First-principles data

According to r2SCAN+U, tetragonal SrCu4TiO(PO4)4 (P42_12) has a Bader volume averaged over Sr sites of 17.9 Å³, a Bader volume averaged over Cu sites of 10.7 Å³, a Bader volume averaged over Ti sites of 7.7 Å³, a Bader volume averaged over P sites of 2.7 Å³ and a Bader volume averaged over O sites of 14.0 Å³.